{"compound": "tetragonal HgBeSe2", "space_group": "I-42d", "system": "bands: hse06, direction: fastest, kelvin: 300, field: 100, length: 50", "method": "ensemble Monte Carlo (on r2SCAN's valleys corrected by HSE06)", "maximum electron drift velocity [10⁷ cm/s]": 1.60, "electric field to reach 90% of the maximum electron drift velocity [kV/cm]": 31, "field strength at which the electron drift velocity v_d peaks [kV/cm]": 41, "electron drift velocity reduction from E_peak to 2E_peak [%]": 29, "electron drift velocity at 100 kV/cm [10⁷ cm/s]": 1.03, "ensemble-averaged electron energy at a field strength of 100 kV/cm [eV]": 0.669}